Calculated properties

Q: What does r²SCAN+rVV10 with the gap of HSE06, with independent particles give for Cd2GeS4 in I-42m?
A: The maximum refractive index over all polarization directions at a wavelength of 1550 nm is 2.32.